Calculated properties

When Cs3InCl6 in R-3, rhombohedral is calculated with Hartree-Fock, the elastic stiffness constant C44 is 3.06 GPa, the highest zone-center phonon frequency of the computed cell is 277.4 1/cm, the isotropic Poisson ratio (VRH) is 0.383, the aggregate compressional wave velocity VP is 2.317 km s⁻¹, the transverse sound velocity vt of the polycrystalline aggregate is 1.011 km s⁻¹ and the θD from the mean sound velocity is 97.97 K. We ran HSE06 + spin-orbit coupling on holes in Sb2Te2Se in R3m and found that its thermoelectric power (TEP) at 600 K with doping of 1e+18 per cubic centimetre is 225 μV/K, its thermoelectric power (TEP) at 600 K with doping of 1e+19 per cubic centimetre is 351 μV/K, its thermoelectric power (TEP) at 600 K with doping of 1e+20 per cubic centimetre is 198 μV/K and its thermoelectric power (TEP) at 600 K with doping of 1e+21 per cubic centimetre is 65 μV/K. When Bi3ScS6 in P21/m is calculated with HSE06 + spin-orbit coupling, the undoped conductivity σ divided by scattering time τ at 600 K is 0.00013 ×10¹⁸ per Ω m s and the undoped conductivity σ divided by scattering time τ at 900 K is 0.0069 ×10¹⁸ per Ω m s. We ran r2SCAN on Cu3MgScSe4 in P-43m, cubic and found that its energy spacing of the two uppermost valence bands is 0.00 eV.